Computed values

ZrTiS6 [Pm] was studied in r2SCAN+rVV10, where its density ρ equals 3.48 g cm⁻³, its energy relative to competing phases equals 17 meV/atom and its cohesion energy equals 4.95 eV atom⁻¹.